First-principles data

HSE06 run on amorphous In2O3, interstitial F (remark: this method missed its lab check; a learned potential made the glass; often inside a band) finished: SD of vertical charge transition level from E_VBM across defect sites (q: 0 → -1) = 0.27 eV
HSE06 run on a-AlMgO (atomic ratio Al:Mg:O = 28.6:14.3:57.1), Ge_Al defect (remark: this method missed its lab check; a learned potential made the glass) finished: SD of vertical charge transition level from E_VBM across defect sites (q: 0 → +1) = 0.54 eV, SD of vertical charge transition level from E_VBM across defect sites (q: -1 → 0) = 0.33 eV
HSE06 run on a-AlNO (atomic ratio Al:N:O = 42.9:14.3:42.9), La_Al defect (remark: this method missed its lab check in oxides; a learned potential made the glass; only 2 of 6 sites gave a value) finished: SD of vertical charge transition level from E_VBM across defect sites (q: 0 → +1) = 0.07 eV, SD of vertical charge transition level from E_VBM across defect sites (q: -1 → 0) = 0.13 eV
HSE06 run on a-AlHfO (atomic ratio Al:Hf:O = 25:12.5:62.5), Ca_Hf defect (remark: this method missed its lab check; a learned potential made the glass; only 2 of 6 sites gave a value) finished: SD of vertical charge transition level from E_VBM across defect sites (q: -2 → -1) = 0.10 eV
HSE06 run on a-ZrO (atomic ratio Zr:O = 33.3:66.7), Ba_Zr defect (remark: this method missed its lab check; a learned potential made the glass; only 3 of 6 sites gave a value) finished: SD of vertical charge transition level from E_VBM across defect sites (q: -2 → -1) = 0.04 eV
HSE06 run on amorphous ZnSnO3, La on Sn's site (remark: this method missed its lab check; a learned potential made the glass; often inside a band) finished: SD of vertical charge transition level from E_VBM across defect sites (q: 0 → -1) = 0.36 eV
HSE06 run on a-GaO (atomic ratio Ga:O = 40:60), Te_Ga defect (remark: this method missed its lab check; a learned potential made the glass) finished: SD of vertical charge transition level from E_VBM across defect sites (q: +2 → +3) = 0.55 eV, SD of vertical charge transition level from E_VBM across defect sites (q: +2 → +1) = 0.37 eV, SD of vertical charge transition level from E_VBM across defect sites (q: 0 → +1) = 0.24 eV
HSE06 run on a-SiNO (atomic ratio Si:N:O = 36.4:18.2:45.5), Sb_Si defect (remark: this method missed its lab check in oxides; a learned potential made the glass; HSE06 spreads holes too much in silica) finished: SD of vertical charge transition level from E_VBM across defect sites (q: +1 → 0) = 0.52 eV, SD of vertical charge transition level from E_VBM across defect sites (q: 0 → +1) = 0.48 eV, SD of vertical charge transition level from E_VBM across defect sites (q: 0 → -1) = 0.38 eV
HSE06 run on a-SiNO (atomic ratio Si:N:O = 40:40:20), Cl_i defect (remark: this method missed its lab check in oxides; a learned potential made the glass) finished: SD of vertical charge transition level from E_VBM across defect sites (q: +1 → 0) = 0.61 eV, SD of vertical charge transition level from E_VBM across defect sites (q: 0 → -1) = 0.64 eV
HSE06 run on a-Si3N4, Nb_Si defect (remark: this method missed its lab check in oxides; a learned potential made the glass) finished: SD of vertical charge transition level from E_VBM across defect sites (q: +1 → 0) = 0.32 eV, SD of vertical charge transition level from E_VBM across defect sites (q: 0 → +1) = 0.25 eV, SD of vertical charge transition level from E_VBM across defect sites (q: 0 → -1) = 0.32 eV, SD of vertical charge transition level from E_VBM across defect sites (q: -1 → 0) = 0.67 eV
HSE06 run on a-LaO (atomic ratio La:O = 40:60), Sc_La defect (remark: this method missed its lab check; a learned potential made the glass) finished: SD of vertical charge transition level from E_VBM across defect sites (q: +1 → 0) = 0.50 eV